Calculated properties

1. HfSiO4 in Cmmm: DFT-PBEsol unit-cell volume 121.2 Å³, number of formula units Z 2
2. Fe1 Nb2 Rh5 in Pbam, No. 55: DFT (r2SCAN) volume of the conventional unit cell (Z = 2) 229.6 Å³, volume per atom 14.35 Å³
3. Sn2SeS in Pmc21: DFT-PBE unit cell volume 216.9 Å³, number of formula units Z 2
4. Ba1 Sr1 Zn4 in Immm, No. 71: DFT-PBEsol unit cell volume 305.0 Å³, number of formula units Z 2
5. Cu1 Hf1 Si2 in P4/nmm, No. 129: DFT-PBEsol volume of the conventional unit cell (Z = 2) 118.3 Å³
6. Cd1 Se1 in P6<sub>3</sub>/mmc, No. 194: PBE+D3(BJ) cell volume 109.1 Å³, number of atoms in the cell 4
7. Co1 O6 P1 Pb2 in Fm-3m, No. 225: MS-B86bl volume of the unit cell 447.5 Å³, number of atoms in the cell 40, volume per atom 11.19 Å³
8. Li1 Mn1 Ni1 O4 in Imma, No. 74: PBE+U unit cell volume (28 atoms) 279.2 Å³